Simulation summary

According to r²SCAN, ZrNi4 [C2/m] has a V/N of 12.5 Å^3/atom.

According to r²SCAN, Sr4Hf3TiO11 [Pm] has a V/N of 14.1 Å^3/atom.

According to r2SCAN+U, MoSb4O12 [I4/mmm] has a V/N of 12.6 Å^3/atom.

According to r²SCAN, Mn4Pd3Zn [Pmmm] has a V/N of 14.6 Å^3/atom.

According to r²SCAN, VFe2Pd5 [Pbam] has a V/N of 14.2 Å^3/atom.

At the r²SCAN level, SnSb4As3 [R3m] shows a V/N of 27.8 Å^3/atom.

According to r2SCAN+U, a randomly substituted solid solution of LaGa0.5Ti0.5O3 [Pnma] has a V/N of 12.3 Å^3/atom.

At the r²SCAN level, La4Rh4Ge3 [C2/c] shows a V/N of 21.4 Å^3/atom.

At the PET-OMAD-S (machine-learned potential) level, Hg2STe [P3m1] shows a V/N of 29.8 Å^3/atom.

At the PBEsol level, Zr2VN3 [Amm2] shows a V/N of 10.9 Å^3/atom.

At the PBEsol level, Pb3Hg3S2Se4 [Cm] shows a V/N of 30.7 Å^3/atom.

At the r2SCAN+rVV10 level, BiGaZrO5 [Cc] shows a V/N of 12.7 Å^3/atom.

At the r²SCAN level, Ca2AgIn [Pmma] shows a V/N of 26.6 Å^3/atom.

According to r²SCAN, Li2Mg [Cmcm] has a V/N of 20.7 Å^3/atom.

According to r²SCAN, NbVSi [P4/nmm] has a V/N of 14.7 Å^3/atom.

According to PET-OMat-S (machine-learned potential), Mn2CoGe [F-43m] (-3% biaxial strain in the (001) plane) has a V/N of 11.6 Å^3/atom.